AuAsO4 (C2/c) | r2SCAN meta-GGA | crystal density: 6.058 g/cm^3 | average nearest-neighbor distance: 1.749 angstrom | a: 8.032 angstrom | length of lattice vector b: 5.877 angstrom | length of lattice vector c: 7.849 angstrom | conventional unit cell angle β: 96.33 °
CaCu₂Zn₉ (I4₁/amd, #141) | HSEsol | crystal density: 6.92 g/cm^3
ScTi3Bi2P2 (P3m1) | r2SCAN meta-GGA | crystal density: 7.051 g/cm^3 | average nearest-neighbor distance: 2.594 angstrom | a: 3.713 angstrom | length of lattice vector c: 13.18 angstrom | average of the 3 shortest interatomic distances from the Sc site: 2.587 angstrom
a-(SiO₂)₀.₈₃(K₂O)₀.₁₇ | r2SCAN+rVV10 (remark: a learned potential made the glass) | mass per unit volume: 2.242 g/cm^3 | elastic modulus (E): 39.760 GPa | average cation CN: 4.718 | average nearest-neighbor bond length: 2.132 angstrom | energy of formation from the elements: -2.845 eV/atom
Ni₃AgAs₃ (P6₃/m, #176) | r2SCAN+rVV10 | crystal density: 8.12 g/cm^3 | energy relative to competing phases: 139 meV/atom | energy of cohesion: 4.00 eV/atom | density of states at the Fermi level: 0.37 per eV per atom
Ba₃HfO₅ (C2/m, #12) | r2SCAN meta-GGA | crystal density: 6.28 g/cm^3 | energy relative to competing phases: 176 meV/atom | energy of cohesion: 6.06 eV/atom
Cd2SnO4 (Pbam) | r2SCAN meta-GGA | crystal density: 7.62 g/cm^3 | energy relative to competing phases: -16 meV/atom | energy of cohesion: 3.94 eV/atom
Hf3Ti5C4 (R3m) | r2SCAN meta-GGA | crystal density: 7.80 g/cm^3 | energy relative to competing phases: 36 meV/atom | energy of cohesion: 6.81 eV/atom | density of states at the Fermi level: 0.35 per eV per atom
Be₂SiON₂ (P6₃mc, #186) | r2SCAN meta-GGA | crystal density: 3.09 g/cm^3 | energy relative to competing phases: 32 meV/atom | energy of cohesion: 6.01 eV/atom
Ba2CaY2C3 (P21/m) | r2SCAN meta-GGA | crystal density: 3.56 g/cm^3 | energy relative to competing phases: 67 meV/atom | energy of cohesion: 4.88 eV/atom | density of states at the Fermi level: 0.44 per eV per atom
amorphous As5Se82Te13 | r2SCAN+rVV10 (remark: a learned potential made the glass) | mass per unit volume: 4.477 g/cm^3 | elastic modulus (E): 13.1 GPa | ⟨CN⟩: 2.10 | average nearest-neighbor bond length: 2.435 angstrom | energy of formation from the elements: 0.0830 eV/atom
a-SiO₂–TiO₂ (50 mol% SiO₂, 50 mol% TiO₂) | r2SCAN+rVV10 (remark: a learned potential made the glass) | mass per unit volume: 2.841 g/cm^3 | elastic modulus (E): 71.343 GPa | average cation CN: 4.451 | average nearest-neighbor bond length: 1.748 angstrom | energy of formation from the elements: -3.093 eV/atom